DFT results

* ZnAu2At4 in I-42m: PET-MAD-S 1.6 (machine-learned potential) volume of the conventional unit cell 539.4 Å³, number of atoms in the cell 14, volume per atom 38.53 Å³